First-principles data

Crystal, Space group, Functional, Remark, Result
As3GaGeZn, No. 17, r²SCAN, -, volume of the conventional unit cell 542.9 Å³; number of formula units Z 4
Ca3Te6Y2, No. 166, r2SCAN+rVV10, -, "volume of the conventional unit cell (hexagonal axes, Z = 3) 1094 Å³"
NiPdW, No. 59, r²SCAN, -, volume of the conventional unit cell (6 atoms) 81.24 Å³
CrF3, R-3c, r2SCAN+U, -, "volume of the conventional unit cell (hexagonal axes, Z = 6) 278.4 Å³"
Au3SiSn3, No. 8, GGA-PBEsol, -, volume of the conventional unit cell 310.0 Å³; number of atoms in the cell 14
Ba8O32PbSr7, No. 1, r²SCAN, -, volume of the conventional unit cell (Z = 1) 760.8 Å³
Ni4B3, Pnma, r²SCAN, -, volume of the conventional unit cell 229.9 Å³; number of atoms in the cell 28
Cu3S2Sn2, No. 166, DFT-LDA, -, volume of the conventional unit cell (hexagonal axes) 345.5 Å³; number of atoms in the cell 21
AlGaGe4Sb2, No. 82, PET-OMat-S (machine-learned potential), -, volume of the conventional unit cell 435.8 Å³; number of atoms in the cell 16
LuTl3, Pm-3m, PET-OMAD-S (machine-learned potential), -, volume of the conventional unit cell (4 atoms) 101.2 Å³
Rb2ZnH4, I4/mmm, HSE, -, volume of the conventional unit cell (14 atoms) 231.5 Å³
Ga2InP2Sb, No. 44, r²SCAN, -, volume of the conventional unit cell (Z = 2) 296.3 Å³
AsLaPt3, No. 129, r²SCAN, -, volume of the conventional unit cell (Z = 2) 193.4 Å³; volume per atom 19.34 Å³
B4GaN4Sb, No. 44, HISS, -, volume of the conventional unit cell 181.5 Å³; number of atoms in the cell 20; volume per atom 9.077 Å³
Mg2Cd3S4Se, Imm2, GGA-PBEsol, -, volume of the conventional unit cell 489.5 Å³; number of atoms in the cell 20
wurtzite indium antimonide, No. 186, PBEsol+D4, -, volume of the conventional unit cell (Z = 2) 135.6 Å³; volume per atom 33.90 Å³
WGa9, C2/m, r²SCAN, -, volume of the conventional unit cell 3037 Å³; number of atoms in the cell 160
Cs3Pt4Sn2, No. 42, r2SCAN+rVV10, -, volume of the conventional unit cell (36 atoms) 1392 Å³
BCu2GaS4, No. 82, r²SCAN, -, volume of the conventional unit cell (16 atoms) 260.1 Å³
Sr6Ca6SnSi5, P-6, GGA-PBEsol, -, volume of the conventional unit cell 542.0 Å³; number of formula units Z 1; volume per atom 30.11 Å³
As2Ga7N3Sb2, No. 1, HSE, -, volume of the conventional unit cell (14 atoms) 255.5 Å³
Ce4O9Pt, No. 69, r²SCAN, -, volume of the conventional unit cell 1495 Å³; number of formula units Z 8
lead chloride, No. 186, DFT-LDA, -, volume of the conventional unit cell (6 atoms) 157.9 Å³; volume per atom 26.32 Å³
InLu2Mg2Y, No. 156, GGA-PBEsol, -, volume of the conventional unit cell 149.1 Å³; number of formula units Z 1
Pd15P2, R-3, r²SCAN, -, volume of the conventional unit cell (hexagonal axes) 762.4 Å³; number of formula units Z 3; volume per atom 14.95 Å³
Ba2NbO6Tm, No. 87, GGA-PBE, -, volume of the conventional unit cell 301.4 Å³; number of atoms in the cell 20
La4PSSe2, No. 10, r2SCAN+rVV10, -, volume of the conventional unit cell 218.2 Å³; number of atoms in the cell 8
Br3RbZn, No. 194, PET-MAD-S 1.6 (machine-learned potential), -, volume of the conventional unit cell 304.8 Å³; number of formula units Z 2
Al4CuSb4Te, No. 8, PET-OMAD-S (machine-learned potential), -, volume of the conventional unit cell 563.9 Å³; number of atoms in the cell 20; volume per atom 28.19 Å³
CdMg3S3Te, No. 160, r²SCAN, -, volume of the conventional unit cell (hexagonal axes) 616.9 Å³; number of formula units Z 3; volume per atom 25.71 Å³
AlIn2PSb2, No. 156, PET-OMat-S (machine-learned potential), -, volume of the conventional unit cell (6 atoms) 185.3 Å³
Hf3VCN3, I4mm, GGA-PBEsol, not the ground state, volume of the conventional unit cell 176.9 Å³; number of formula units Z 2